{"formula": "cobalt monogermanide", "sg": "Pnma", "case": "at 300 K", "xc": "r2SCAN", "cubic forces at classical thermal displacements percent of harmonic": 16, "four phonon percent of heat carrying phonons scattering": 7, "tunnelling percent of conductivity": 1}